First-principles data

Sr2Hf(CN2)4 (Pmna) / r2SCAN / formation energy: -0.8 eV per atom
BaKMnO3 (P21/m) / r2SCAN+U / density: 4.29 g/cm³
GaS (C2/m), gap: HSE06, wavelength: 589, thickness: 500 / r2SCAN+rVV10 with independent particles and HSE06's gap, where absorption reaches 1 per μm (remark: by direct transitions alone, 0.32 eV above the indirect gap) / photon energy at which absorption reaches 1 per μm: 3.02 eV
SnSi5 (C2/m) / GFN1-xTB (tight binding) / shear modulus (Hill average): 39.57 GPa / Young's modulus (Hill average): 102.0 GPa / Poisson's ratio (Hill average): 0.290 / Vickers hardness (empirical estimate): 5.974 GPa